First-principles data

formula  symmetry  case  method  remark  result
Fe-Zn compound Fe2Zn3  I4/mmm, no. 139  -  r2SCAN meta-GGA  -  bulk modulus B_0 124 GPa
bismuth indium sulfide Bi3In5S12  C2/m, no. 12  Mg_In defect, site 2c at 0 0 0.5  HSE06 hybrid DFT  -  transition level ε(1+/1-) measured from the VBM 0.17 eV; transition level ε(1+/1-) measured down from the CBM 1.92 eV
copper manganese indium selenide CuMn2InSe4  I-42m, no. 121  at 300 K  r²SCAN+rVV10  -  grain-interior phonon thermal conductivity parallel to a at 100 nm grain size 2.7 W m⁻¹ K⁻¹; single-grain lattice thermal conductivity κ_l (b axis, 100 nm grain) 2.7 W m⁻¹ K⁻¹; κ_L along c in a single 100 nm grain 2.6 W m⁻¹ K⁻¹
magnesium iron chromium oxide MgFeCrO4  P4122, no. 91  -  r²SCAN+U  -  V/N 10.6 Å^3/atom
Ag4CdSi2S7  Cc, no. 9  p-type conduction  r²SCAN with spin–orbit coupling  -  Seebeck coefficient S at T = 600 K and doping concentration 1e+18 cm⁻³ 638 uV/K; Seebeck coefficient S at T = 600 K and doping concentration 1e+19 cm⁻³ 440 uV/K; Seebeck coefficient S at T = 600 K and doping concentration 1e+20 cm⁻³ 242 uV/K; Seebeck coefficient S at T = 600 K and doping concentration 1e+21 cm⁻³ 56 uV/K
La-Mg-Ga compound LaMg9Ga3  C2/m, no. 12  -  r2SCAN meta-GGA  -  hyperbolic spectral bandwidth Δ(ħω) 0.00 eV; mean imaginary dielectric constant ε₂ due to interband transitions at wavelengths of 800 to 2500 nm 64
lanthanum magnesium zinc telluride La2MgZnTe5  Cmc21, no. 36  Al_Mg defect, in the growth that favours it most  r²SCAN+rVV10 with HSE06 band edges  further charges may be stable  formation energy E_f of the defect with charge +1 for a Fermi level at the top of the valence band -0.26 eV; formation energy E_f of the defect with charge 0 for a Fermi level at the top of the valence band 1.02 eV
strontium lanthanum gallium oxide SrLa2Ga2O7  I4/mmm, no. 139  -  r2SCAN meta-GGA  -  net magnetization 0.00 Bohr magnetons per atom
rubidium thallium uranium sulfide RbTl3U2S6  C2/m, no. 12  -  r²SCAN+rVV10  -  electron band mass 35.00 m_e
Ti4BN2  Cmcm, no. 63  -  r2SCAN meta-GGA  -  Ti 3d partial density of states at the Fermi level per eV per Ti atom 0.54; B 2p partial density of states at the Fermi level per eV per B atom 0.13; N 2p partial density of states at the Fermi level per eV per N atom 0.050
Y6SiS4  Cmcm  -  r2SCAN meta-GGA  -  principal EFG component V_zz at the Si site -3.19 ×10²¹ V/m²; Si quadrupolar asymmetry parameter η_Q 0.89
melt-quenched amorphous GeO2  -  V_O defect, mean over sites  r2SCAN meta-GGA  the same calculation in HSE06 failed its lab check; a learned potential made the glass  transition level ε(2+/1+) measured from the VBM 1.96 eV; transition level ε(1+/0) measured from the VBM 1.38 eV; acceptor ionization energy (0/1-) 4.21 eV; transition level ε(1-/2-) measured from the VBM 3.72 eV; transition level ε(2+/0) measured from the VBM 1.67 eV; transition level ε(0/2-) measured from the VBM 4.09 eV